Within r2SCAN+rVV10, YLa₂Te₄ [I4̄2d, No. 122] is found to have an interband imaginary permittivity ε″ at 0.5 eV of 8.3, an interband imaginary permittivity ε″ at 0.75 eV of 10, an interband imaginary permittivity ε″ at 1 eV of 3.6, an interband imaginary permittivity ε″ at 1.25 eV of 3.0, an interband imaginary permittivity ε″ at 1.5 eV of 2.9 and an interband imaginary permittivity ε″ at 2 eV of 2.5.